MoAs2 in C2/m by LDA -> volume of the conventional unit cell (Z = 4) 195.2 Å³, volume per atom 16.27 Å³
D022-scandium trialuminide by r2SCAN+rVV10 -> volume of the conventional unit cell 139.9 Å³, number of atoms in the cell 8
ThHfPd6 in No. 194 by MACE-MPA-0 (machine-learned potential) -> volume of the conventional unit cell 279.4 Å³, number of atoms in the cell 16
IrNi3Si4 in No. 6 by GFN1-xTB (tight binding) (remark: doubtful: it relaxed to a cell whose proportions differ from the given one's by over 8%) -> volume of the conventional unit cell 113.9 Å³, number of formula units Z 1
C15 LuFe2 by HSE06+D3 -> volume of the conventional unit cell (Z = 8) 391.2 Å³
CdRh2O4 in No. 227 by r2SCAN -> volume of the conventional unit cell 680.4 Å³, number of formula units Z 8
lead(II) fluoride in No. 225 by PET-OMAD-S (machine-learned potential) -> volume of the conventional unit cell (12 atoms) 205.3 Å³, volume per atom 17.10 Å³
ZnAg3 in No. 221 by MS2 -> volume of the conventional unit cell (Z = 1) 64.11 Å³
K2BaIrO4 in I-4m2 by HSE06 -> volume of the conventional unit cell (Z = 2) 284.4 Å³, volume per atom 17.77 Å³
SrHfSb in No. 139 by HSE06 -> volume of the conventional unit cell 353.2 Å³, number of formula units Z 4
LiSc in No. 123 by PET-OMAD-S (machine-learned potential) -> volume of the conventional unit cell (2 atoms) 42.06 Å³
MgHgZn2Se4 in I-42m by AM05 -> volume of the conventional unit cell (16 atoms) 413.3 Å³, volume per atom 25.83 Å³
Rb2KInIBr3 in No. 6 by PBEsol -> volume of the conventional unit cell 314.1 Å³, number of atoms in the cell 8, volume per atom 39.27 Å³
CsAgC2 in No. 131 by r2SCAN-L -> volume of the conventional unit cell 239.4 Å³, number of atoms in the cell 8
Ca2MgCd in No. 123 by r2SCAN -> volume of the conventional unit cell (4 atoms) 117.4 Å³
InGa3Se3S in No. 6 by r2SCAN+D3(BJ) -> volume of the conventional unit cell (8 atoms) 199.6 Å³
triniobium tin in No. 221 by PET-OMat-S (machine-learned potential) -> volume of the conventional unit cell (Z = 1) 76.15 Å³, volume per atom 19.04 Å³
Rh4Cu3NiAl4 in No. 38 by r2SCAN -> volume of the conventional unit cell (Z = 2) 372.7 Å³, volume per atom 15.53 Å³
copper(II) sulfate in No. 15 by SevenNet-0 (machine-learned potential) -> volume of the conventional unit cell (24 atoms) 329.9 Å³
A15 Nb3Ga in No. 223 by PBEsol -> volume of the conventional unit cell 134.2 Å³, number of formula units Z 2
Ag4Zn2SnGeS8 in No. 1 by PET-OMat-S (machine-learned potential) -> volume of the conventional unit cell (16 atoms) 366.0 Å³
Pb2V2O5(SeO3)2 in No. 2 by BEEF-vdW -> volume of the conventional unit cell 517.5 Å³, number of formula units Z 2
copper chromium disulfide in No. 160 by PW91 -> volume of the conventional unit cell (hexagonal axes) 200.1 Å³, number of atoms in the cell 12
layered LiRhO2 by MACE-MPA-0 (machine-learned potential) -> volume of the conventional unit cell (hexagonal axes) 117.4 Å³, number of formula units Z 3